When HfNI on ZrNBr is calculated with r²SCAN+rVV10, the interlayer binding energy is 14.53 meV/Å², the d_int is 3.671 Å and the interfacial dipole is 0.012 eV. When La3Al2 (space group P4/mbm) is calculated with r²SCAN, the average La Bader charge is 0.92 e and the average Al Bader charge is -1.38 e. When Fr2EuH4 (space group I4/mmm) is calculated with r²SCAN+rVV10, the in-plane (ab) electron effective mass is 0.38 m₀. When Zn₅Pt₂Rh (space group I4/mmm) is calculated with r²SCAN, the elastic shear modulus is 65.2 GPa, the tensile modulus is 173 GPa, the Poisson coefficient is 0.33, the mass density is 12.2 g/cm³, the bulk modulus under hydrostatic loading is 166 GPa and the universal elastic anisotropy index is 0.81. We ran r²SCAN+U shifted to the HSE06 gap on Co₈O₁₆TeAs₂ (space group P2₁/c) and found that its b-axis refractive index at 589 nm is 2.01, its n (λ = 589 nm, E at 41° to c) is 2.04 and its 589 nm refractive index along an indicatrix axis inclined at 27° to a is 2.05. We ran MACE-MPA-0 (machine-learned potential) on NbMnRuGa (space group F-43m) and found that its cell volume per atom is 14.5 Å^3/atom. We ran HSE12s on Ag2Cu5Al (space group I4/mmm) and found that its near-Fermi-level density of states (DOS, window half-width ≈ 0.2 eV) is 0.172 states/eV per atom. We ran r²SCAN on AlCo₄Sc₅ (space group P4/mmm) and found that its largest local spin moment inside an integration sphere is 1.28 μB. When a neutral vacancy on the O sublattice in yttrium ruthenate (space group Fd3̄m) is calculated with r²SCAN, the change in net magnetic moment per vacancy is 0.00 μB. When electron carriers in strontium monoaluminate (space group C2) is calculated with r²SCAN + SOC, the thermoelectric power at 300 K and a carrier density of 1e+18 cm⁻³ is -387 μV K⁻¹, the thermoelectric power at 300 K and a carrier density of 1e+19 cm⁻³ is -198 μV K⁻¹ and the thermoelectric power at 300 K and a carrier density of 1e+20 cm⁻³ is -61 μV K⁻¹. When YCu3O4 (space group Pm-3n) is calculated with r²SCAN+U, the total magnetic moment per atom is 0.25 Bohr magnetons per atom. When TiO (space group P63/mmc) is calculated with Meep, on r²SCAN+U with the gap of HSE06, the wire-grid extinction ratio (ER) at λ = 365 nm is 22.3 dB and the wire-grid polarizer transmittance at 365 nm is 65 %. We ran r²SCAN on SrHf(AsO4)2 (space group C2/m) and found that its elastic constant C11 is 74.0 GPa, its elastic constant C12 is 43.4 GPa, its elastic constant C13 is 24.9 GPa, its elastic constant C22 is 188 GPa, its elastic constant C23 is 52.7 GPa and its elastic constant C33 is 104 GPa. When BiVTi₆ (space group Amm2) is calculated with r²SCAN, the d(log moment)/d(log volume) is 1.83 and the bulk modulus under hydrostatic loading is 102 GPa. When Sc4P3N (space group Pm-3m) is calculated with HISS, the calculated energy gap is 0.00 eV. When holes in KCa4(BO3)3 (space group Ama2) is calculated with HSE06 + SOC (remark: The holes are so heavy that they may hop rather than move in bands, which the calculation assumes), the maximum S²σ/τ at 300 K is 6.2 ×10¹⁰ W/(m K² s), the maximum S²σ/τ at 600 K is 6.0 ×10¹⁰ W/(m K² s) and the maximum S²σ/τ at 900 K is 5.0 ×10¹⁰ W/(m K² s). We ran GGA-PBEsol on Cu₂SrSiS₄ (space group I4̄2m) and found that its cell volume per atom is 19.2 Å^3/atom. We ran r²SCAN shifted to the HSE06 gap on PuPrRb₂O₆ (space group Fm3̄m) (remark: 4f levels left out) and found that its n(0) is 2.13, its ion-clamped dielectric constant is 4.52, its n(589 nm) is 2.25, its Abbe number (νd) is 11, its lowest photon energy with direct absorption coefficient α_dir ≥ 1 μm⁻¹ is 3.28 eV and its calculated onset–gap separation (E_onset − E_gap) is 0.02 eV. We ran r²SCAN+rVV10 on PuBr₂Cl₅ (space group C2/m) and found that its occupied Cl 3p band centre relative to the VBM is -2.39 eV. We ran r²SCAN on Mg₉Sc₂Y (space group R3̄m) and found that its bulk modulus B is 45 GPa. When substitutional Mo in rhombohedral C60 polymer (carbon) is calculated with r²SCAN+rVV10, against HSE06's band edges, the donor transition level below the conduction band minimum is 0.89 eV and the ionization energy of the deepest defect level, measured from the nearer band edge is 0.42 eV. When β-zirconium nitride bromide is calculated with Meep, on r²SCAN with the gap of HSE06, the wire-grid extinction ratio (ER) at λ = 193 nm is 39.2 dB and the wire-grid polarizer transmittance at 193 nm is 19 %. We ran GGA-PBEsol on ZnCd₅S₄Te₂ (space group P3m1) and found that its formation energy is -0.51 eV per atom. When NiCoZr₂ (space group P2₁/m) (under 4 GPa) is calculated with r²SCAN, the longest Zr–X distance (X = first-shell neighbor) is 2.776 Å and the ΔV/V is -2.521 %. We ran r²SCAN on the (101) Rh₅MgSc₄ surface (space group P4/mmm) (outermost layer ScRh, subsurface ScRh and MgRh) and found that its isotropic surface stress f (tensile positive) is 0.6 N/m. We ran r²SCAN on Cs2ThU3O12 (space group R-3m) and found that its U–O nearest-neighbor distance is 2.01 Å, its Th–O nearest-neighbor distance is 2.31 Å and its Cs–O nearest-neighbor distance is 3.50 Å. When V₉O₂₂ (space group P1̄) is calculated with r²SCAN+U, the formation energy is -2.28 eV per atom. When the interface of AlₓGa₁₋ₓN (x = 0.4375) with AlₓGa₁₋ₓN (x = 0.6875) on Al₀.₆₈₇₅Ga₀.₃₁₂₅N(0001) is calculated with HSE06 + SOC (remark: this method failed a lab check: barrier for holes), the barrier height for holes going from Al₀.₄₃₇₅Ga₀.₅₆₂₅N to Al₀.₆₈₇₅Ga₀.₃₁₂₅N is 0.189 eV. We ran r²SCAN on ordered Ga₀.₅Al₀.₅F₃ (space group R3̄) and found that its Al–F nearest-neighbor distance is 1.81 Å and its Ga–F nearest-neighbor distance is 1.89 Å. When RhGe₄P₄ (space group P1) is calculated with r²SCAN, the Ge–P nearest-neighbor distance is 2.31 Å and the Rh–P nearest-neighbor distance is 2.40 Å. We ran GW (G0W0 from r²SCAN) on LuBiO4 (space group C2/c) and found that its calculated direct gap Eg^dir is 2.17 eV, its quasi-particle pole strength at the valence band top is 0.72, its QP weight at the CBM is 0.77, its calculated band gap including spin-orbit coupling is 2.08 eV and its calculated SOC-corrected minimum direct gap is 2.15 eV. We ran HSE12s+SOC on Ga₂ZnZr (space group P4/mmm) (under 1.5 GPa) and found that its frequency of the lowest Γ-point optical mode (negative values denote imaginary frequencies) is 132.4 cm⁻¹.